r2SCAN with HSE06 band edges predicts that a N antisite on the Zn site (N_Zn) in zinc cyanamide [#122] has a number of unpaired spins in charge state +1 of 0.00, a number of unpaired spins in charge state 0 of 1 and a number of unpaired spins in charge state -1 of 0.00. r2SCAN with HSE06 band edges gives a native F interstitial (F_i) in strontium aluminum fluoride [#14] a number of unpaired spins in charge state +1 of 0.00, a number of unpaired spins in charge state 0 of 1 and a number of unpaired spins in charge state -1 of 0.00. r2SCAN with HSE06 band edges predicts that interstitial Sc in ScNbO4 [Pnc2] (remark: further charges may be stable) has a number of unpaired spins in charge state +3 of 0.00, a number of unpaired spins in charge state +2 of 1 and a number of unpaired spins in charge state 0 of 1. r2SCAN+rVV10 with HSE06 band edges predicts that a vacant P site (Va_P) in C2H10N2O6P2Zn2 [#14] has a number of unpaired spins in charge state +2 of 1, a number of unpaired spins in charge state +1 of 0.00, a number of unpaired spins in charge state 0 of 1, a number of unpaired spins in charge state -1 of 0.00, a number of unpaired spins in charge state -2 of 1 and a number of unpaired spins in charge state -3 of 0.00. r2SCAN with HSE06 band edges predicts that a C-for-O substitution (C_O) in CaC2-type barium peroxide has a number of unpaired spins in charge state +1 of 1, a number of unpaired spins in charge state 0 of 0.00 and a number of unpaired spins in charge state -1 of 1. r2SCAN with HSE06 band edges gives interstitial O in R-Nb2O5 [C2/m] (remark: further charges may be stable) a number of unpaired spins in charge state +3 of 1, a number of unpaired spins in charge state 0 of 0.00 and a number of unpaired spins in charge state -2 of 0.00. r2SCAN with HSE06 band edges gives a Sb-for-Ge substitution (Sb_Ge) in Ag2CdGeS4 [#31] a number of unpaired spins in charge state +1 of 0.00, a number of unpaired spins in charge state 0 of 1 and a number of unpaired spins in charge state -1 of 0.00. r2SCAN with HSE06 band edges gives Li on Hg's site in Mg2HgS3 [Fdd2] a number of unpaired spins in charge state +1 of 0.00, a number of unpaired spins in charge state 0 of 1 and a number of unpaired spins in charge state -1 of 0.00. r2SCAN with HSE06 band edges predicts that a Ti antisite on the Si site (Ti_Si) in fresnoite (Ba2TiSi2O8) (remark: further charges may be stable) has a number of unpaired spins in charge state +2 of 0.00, a number of unpaired spins in charge state +1 of 1, a number of unpaired spins in charge state 0 of 0.00 and a number of unpaired spins in charge state -1 of 1. r2SCAN+rVV10 with HSE06 band edges gives Zn vacancy in ZnAl2Te4 [I-4] (remark: further charges may be stable) a number of unpaired spins in charge state -1 of 1 and a number of unpaired spins in charge state -2 of 0.00. r2SCAN with HSE06 band edges gives a Li-for-Sr substitution (Li_Sr) in SrGaAlS4 [#125] (remark: further charges may be stable) a number of unpaired spins in charge state +1 of 0.00, a number of unpaired spins in charge state 0 of 1 and a number of unpaired spins in charge state -1 of 0.00. r2SCAN+rVV10 with HSE06 band edges gives a Te antisite on the Bi site (Te_Bi) in BiScTe3 [#160] (remark: further charges may be stable) a number of unpaired spins in charge state +1 of 0.00, a number of unpaired spins in charge state 0 of 1, a number of unpaired spins in charge state -1 of 0.00 and a number of unpaired spins in charge state -3 of 0.00.